Task: estimate the PBEsol result for Ca2V3O8 [C2/m] (remark: doubtful: a reported test of magnetic order or of stability may not show what is said of it).
Answer: net magnetic moment 1.00 μB/formula unit